At the r²SCAN level, cubic rubidium (Rb) (space group Im-3m) shows a ħω_p of 3.82 eV, a root-mean-square Fermi velocity of 7.89 ×10⁵ m/s and an interconnect figure of merit ρλ of 26.4 ×10⁻¹⁶ Ω m². Experimentally, it has a plasma energy of 3.65 eV (from optical plasma edge, core polarisation neglected).
According to r²SCAN, tetragonal Ga2Ti2Sc (space group P4/mbm) has a ħω_p of 1.74 eV, a root-mean-square Fermi velocity of 1.46 ×10⁵ m/s, an interconnect figure of merit ρλ of 26.7 ×10⁻¹⁶ Ω m², a smallest intraband plasma frequency of 1.44 eV, a max. plasma freq. of 2.23 eV and a best-axis ρλ of 20.2 ×10⁻¹⁶ Ω m².
According to r²SCAN, La2Co2Al (space group C2/c) has a ħω_p of 1.78 eV, a root-mean-square Fermi velocity of 1.93 ×10⁵ m/s, an interconnect figure of merit ρλ of 32.5 ×10⁻¹⁶ Ω m², a smallest intraband plasma frequency of 1.59 eV, a max. plasma freq. of 1.98 eV and a best-axis ρλ of 26.6 ×10⁻¹⁶ Ω m².
At the r²SCAN level, La2Au5Zn5 (space group Pmmm) shows a ħω_p of 4.64 eV, a root-mean-square Fermi velocity of 5.43 ×10⁵ m/s, an interconnect figure of merit ρλ of 13.9 ×10⁻¹⁶ Ω m², a smallest intraband plasma frequency of 4.13 eV, a max. plasma freq. of 5.49 eV and a best-axis ρλ of 10.7 ×10⁻¹⁶ Ω m².
At the r²SCAN level, tetragonal CuPdZr2 (space group P4/mmm) shows a ħω_p of 4.20 eV, a root-mean-square Fermi velocity of 3.49 ×10⁵ m/s, an interconnect figure of merit ρλ of 11.1 ×10⁻¹⁶ Ω m², a smallest intraband plasma frequency of 4.11 eV, a max. plasma freq. of 4.39 eV and a best-axis ρλ of 10.7 ×10⁻¹⁶ Ω m².
According to r²SCAN, tetragonal Be2CaGe2 (space group P4/nmm) has a ħω_p of 5.38 eV, a root-mean-square Fermi velocity of 11.6 ×10⁵ m/s, an interconnect figure of merit ρλ of 21.4 ×10⁻¹⁶ Ω m², a smallest intraband plasma frequency of 1.82 eV, a max. plasma freq. of 6.46 eV and a best-axis ρλ of 15.1 ×10⁻¹⁶ Ω m².
According to r2SCAN+rVV10, rhombohedral CuPd3Ba8 (space group R-3m) has a ħω_p of 2.23 eV, a root-mean-square Fermi velocity of 3.79 ×10⁵ m/s, an interconnect figure of merit ρλ of 40.3 ×10⁻¹⁶ Ω m², a smallest intraband plasma frequency of 2.18 eV, a max. plasma freq. of 2.26 eV and a best-axis ρλ of 39.3 ×10⁻¹⁶ Ω m².
At the r²SCAN level, Fe5Ni (space group Cmmm) shows a ħω_p of 6.26 eV, a root-mean-square Fermi velocity of 5.88 ×10⁵ m/s, an interconnect figure of merit ρλ of 9.71 ×10⁻¹⁶ Ω m², a smallest intraband plasma frequency of 6.17 eV, a max. plasma freq. of 6.39 eV and a best-axis ρλ of 7.81 ×10⁻¹⁶ Ω m².
According to r2SCAN+rVV10, rhombohedral NbTi3Se8 (space group R-3m) has a ħω_p of 2.74 eV, a root-mean-square Fermi velocity of 3.80 ×10⁵ m/s, an interconnect figure of merit ρλ of 26.4 ×10⁻¹⁶ Ω m², a smallest intraband plasma frequency of 1.07 eV, a max. plasma freq. of 3.27 eV and a best-axis ρλ of 18.8 ×10⁻¹⁶ Ω m².
According to r²SCAN, orthorhombic In2Au5Ba (space group Immm) has a ħω_p of 4.89 eV, a root-mean-square Fermi velocity of 7.86 ×10⁵ m/s, an interconnect figure of merit ρλ of 17.0 ×10⁻¹⁶ Ω m², a smallest intraband plasma frequency of 4.54 eV, a max. plasma freq. of 5.31 eV and a best-axis ρλ of 15.0 ×10⁻¹⁶ Ω m².
According to r²SCAN, trigonal Al2Zn2Au4Ba3 (space group P-3m1) has a ħω_p of 3.72 eV, a root-mean-square Fermi velocity of 5.28 ×10⁵ m/s, an interconnect figure of merit ρλ of 21.7 ×10⁻¹⁶ Ω m², a smallest intraband plasma frequency of 2.39 eV, a max. plasma freq. of 4.24 eV and a best-axis ρλ of 17.6 ×10⁻¹⁶ Ω m².
At the r²SCAN level, orthorhombic Zn8Au3Ca3 (space group Immm) shows a ħω_p of 4.66 eV, a root-mean-square Fermi velocity of 6.25 ×10⁵ m/s, an interconnect figure of merit ρλ of 15.4 ×10⁻¹⁶ Ω m², a smallest intraband plasma frequency of 4.27 eV, a max. plasma freq. of 5.02 eV and a best-axis ρλ of 13.6 ×10⁻¹⁶ Ω m².